Simulation summary

Task: estimate the PET-MAD-S 1.6 (machine-learned potential) result for SrLaAg2Sb2 [P-3m1].
Answer: conventional cell volume 166.8 Å³ and number of atoms in the cell 6

Task: estimate the DFT (r2SCAN) result for Ca2CoCu2O5 [Cmmm].
Answer: volume of the unit cell (Z = 2) 236.4 Å³

Task: estimate the DFT (r2SCAN) result for Sc2O3 [Pmma].
Answer: unit cell volume 120.3 Å³ and number of atoms in the cell 10

Task: estimate the DFT (PBEsol) result for BaCu2Te2 [P-3m1].
Answer: unit cell volume (5 atoms) 130.5 Å³

Q: What does DFT (r2SCAN) give for AuBe12 [I4/mmm]?
A: The unit cell volume (Z = 2) is 228.3 Å³.

Task: estimate the DFT (PBE) result for In3P2Sb [C2221].
Answer: cell volume V (24 atoms) 707.7 Å³ and volume per atom 29.49 Å³

Task: estimate the RPBE result for InSb [P4/mmm].
Answer: unit-cell volume 57.78 Å³ and number of formula units Z 1

Task: estimate the hybrid DFT (HSE06) result for ZrTi2Si2 [P4/mbm].
Answer: cell volume V 161.4 Å³ and number of atoms in the cell 10